DFT results

compound  space group  method  Im ε<sub>inter</sub> at ħω = 3 eV  Im ε<sub>inter</sub> at ħω = 5 eV
Mg1 Ru5 V4  P4/mmm, #123  r²SCAN  30  11